Simulation summary

According to HSE06, Y4PAsBi2 (P2/m) has a cell volume of 217.5 Å³ and a number of formula units Z of 1.

According to BLYP, NaGe3P3 (Pmc21) has a cell volume of 353.6 Å³ and a number of atoms in the cell of 14.